{"compound": "zinc orthotitanate (Zn2TiO4)", "space_group": "Fd-3m, cubic", "method": "r2SCAN", "isochoric heat capacity (50 K) [J/(mol K)]": 17.5, "isochoric heat capacity (100 K) [J/(mol K)]": 57.4, "isochoric heat capacity (200 K) [J/(mol K)]": 111.3, "isochoric heat capacity (298 K) [J/(mol K)]": 137.2, "isochoric heat capacity (600 K) [J/(mol K)]": 163.1, "isochoric heat capacity (1000 K) [J/(mol K)]": 170.1, "expt.": "heat capacity = 137.3 J/(mol K) (298.15 K)"}
{"compound": "InAlTe₃", "space_group": "Cc, monoclinic", "method": "r2SCAN+rVV10", "isochoric heat capacity (50 K) [J/(mol K)]": 58.0, "isochoric heat capacity (100 K) [J/(mol K)]": 89.5, "isochoric heat capacity (200 K) [J/(mol K)]": 112.0, "isochoric heat capacity (298 K) [J/(mol K)]": 118.5, "isochoric heat capacity (600 K) [J/(mol K)]": 123.0, "isochoric heat capacity (1000 K) [J/(mol K)]": 124.0}
{"compound": "hydrogen hexatitanate (Ti6O11(OH)2)", "space_group": "C2/m, monoclinic", "method": "r2SCAN", "isochoric heat capacity (50 K) [J/(mol K)]": 34, "isochoric heat capacity (100 K) [J/(mol K)]": 124, "isochoric heat capacity (200 K) [J/(mol K)]": 277, "isochoric heat capacity (298 K) [J/(mol K)]": 363, "isochoric heat capacity (600 K) [J/(mol K)]": 460, "isochoric heat capacity (1000 K) [J/(mol K)]": 491}
{"compound": "MgCdSi₂As₄", "space_group": "I-4, tetragonal", "method": "r2SCAN", "isochoric heat capacity (50 K) [J/(mol K)]": 52.8, "isochoric heat capacity (100 K) [J/(mol K)]": 105.6, "isochoric heat capacity (200 K) [J/(mol K)]": 160.0, "isochoric heat capacity (298 K) [J/(mol K)]": 179.2, "isochoric heat capacity (600 K) [J/(mol K)]": 194.4, "isochoric heat capacity (1000 K) [J/(mol K)]": 197.6}
{"compound": "Pb₂CrF₇", "space_group": "P2₁/c, monoclinic", "method": "r2SCAN+U", "isochoric heat capacity (50 K) [J/(mol K)]": 67, "isochoric heat capacity (100 K) [J/(mol K)]": 127, "isochoric heat capacity (200 K) [J/(mol K)]": 192, "isochoric heat capacity (298 K) [J/(mol K)]": 218, "isochoric heat capacity (600 K) [J/(mol K)]": 241, "isochoric heat capacity (1000 K) [J/(mol K)]": 246}
{"compound": "vacancy-ordered double perovskite cesium tellurium chloride (Cs2TeCl6)", "space_group": "Fm-3m, cubic", "method": "r2SCAN+rVV10", "isochoric heat capacity (50 K) [J/(mol K)]": 111.6, "isochoric heat capacity (100 K) [J/(mol K)]": 171.0, "isochoric heat capacity (200 K) [J/(mol K)]": 207.0, "isochoric heat capacity (298 K) [J/(mol K)]": 216.0, "isochoric heat capacity (600 K) [J/(mol K)]": 222.3, "isochoric heat capacity (1000 K) [J/(mol K)]": 224.1}
{"compound": "Zr₅Ni₄Al", "space_group": "P4/m, tetragonal", "method": "r2SCAN", "isochoric heat capacity (50 K) [J/(mol K)]": 70, "isochoric heat capacity (100 K) [J/(mol K)]": 162, "isochoric heat capacity (200 K) [J/(mol K)]": 221, "isochoric heat capacity (298 K) [J/(mol K)]": 236, "isochoric heat capacity (600 K) [J/(mol K)]": 246, "isochoric heat capacity (1000 K) [J/(mol K)]": 248}
{"compound": "Na2ZnS2", "space_group": "Ibam", "method": "r2SCAN", "isochoric heat capacity (50 K) [J/(mol K)]": 36.0, "isochoric heat capacity (100 K) [J/(mol K)]": 77.5, "isochoric heat capacity (200 K) [J/(mol K)]": 108.0, "isochoric heat capacity (298 K) [J/(mol K)]": 116.5, "isochoric heat capacity (600 K) [J/(mol K)]": 122.5, "isochoric heat capacity (1000 K) [J/(mol K)]": 124.0}
{"compound": "La3AlO6", "space_group": "Cmc21", "method": "r2SCAN", "isochoric heat capacity (50 K) [J/(mol K)]": 37, "isochoric heat capacity (100 K) [J/(mol K)]": 93, "isochoric heat capacity (200 K) [J/(mol K)]": 165, "isochoric heat capacity (298 K) [J/(mol K)]": 200, "isochoric heat capacity (600 K) [J/(mol K)]": 234, "isochoric heat capacity (1000 K) [J/(mol K)]": 244}
{"compound": "Cs2IrOCl5", "space_group": "Cmcm", "method": "r2SCAN+rVV10", "isochoric heat capacity (50 K) [J/(mol K)]": 90.9, "isochoric heat capacity (100 K) [J/(mol K)]": 147.6, "isochoric heat capacity (200 K) [J/(mol K)]": 191.7, "isochoric heat capacity (298 K) [J/(mol K)]": 206.1, "isochoric heat capacity (600 K) [J/(mol K)]": 218.7, "isochoric heat capacity (1000 K) [J/(mol K)]": 222.3}
{"compound": "BiPdSbO₆", "space_group": "P312, trigonal", "method": "r2SCAN", "isochoric heat capacity (50 K) [J/(mol K)]": 31.5, "isochoric heat capacity (100 K) [J/(mol K)]": 72.0, "isochoric heat capacity (200 K) [J/(mol K)]": 133.2, "isochoric heat capacity (298 K) [J/(mol K)]": 170.1, "isochoric heat capacity (600 K) [J/(mol K)]": 207.9, "isochoric heat capacity (1000 K) [J/(mol K)]": 217.8}
{"compound": "Ga₃AsSe₃", "space_group": "Cm, monoclinic", "method": "r2SCAN+rVV10", "isochoric heat capacity (50 K) [J/(mol K)]": 56.0, "isochoric heat capacity (100 K) [J/(mol K)]": 109.9, "isochoric heat capacity (200 K) [J/(mol K)]": 151.9, "isochoric heat capacity (298 K) [J/(mol K)]": 163.8, "isochoric heat capacity (600 K) [J/(mol K)]": 171.5, "isochoric heat capacity (1000 K) [J/(mol K)]": 173.6}
{"compound": "Er₃GaS₆", "space_group": "Cmc2₁, orthorhombic", "method": "r2SCAN", "isochoric heat capacity (50 K) [J/(mol K)]": 63, "isochoric heat capacity (100 K) [J/(mol K)]": 137, "isochoric heat capacity (200 K) [J/(mol K)]": 206, "isochoric heat capacity (298 K) [J/(mol K)]": 228, "isochoric heat capacity (600 K) [J/(mol K)]": 244, "isochoric heat capacity (1000 K) [J/(mol K)]": 247}
{"compound": "YB6", "space_group": "Pm-3m", "method": "r2SCAN", "isochoric heat capacity (50 K) [J/(mol K)]": 21.0, "isochoric heat capacity (100 K) [J/(mol K)]": 33.6, "isochoric heat capacity (200 K) [J/(mol K)]": 65.1, "isochoric heat capacity (298 K) [J/(mol K)]": 94.5, "isochoric heat capacity (600 K) [J/(mol K)]": 142.1, "isochoric heat capacity (1000 K) [J/(mol K)]": 161.0}
{"compound": "Ba₃Ta₂MoO₉", "space_group": "P-3m1, trigonal", "method": "r2SCAN+U", "isochoric heat capacity (50 K) [J/(mol K)]": 61, "isochoric heat capacity (100 K) [J/(mol K)]": 148, "isochoric heat capacity (200 K) [J/(mol K)]": 255, "isochoric heat capacity (298 K) [J/(mol K)]": 306, "isochoric heat capacity (600 K) [J/(mol K)]": 354, "isochoric heat capacity (1000 K) [J/(mol K)]": 366}
{"compound": "Nb₂NiRuSn₂", "space_group": "I-42d, tetragonal", "method": "r2SCAN", "isochoric heat capacity (50 K) [J/(mol K)]": 32.4, "isochoric heat capacity (100 K) [J/(mol K)]": 88.2, "isochoric heat capacity (200 K) [J/(mol K)]": 129.0, "isochoric heat capacity (298 K) [J/(mol K)]": 139.8, "isochoric heat capacity (600 K) [J/(mol K)]": 147.0, "isochoric heat capacity (1000 K) [J/(mol K)]": 148.8}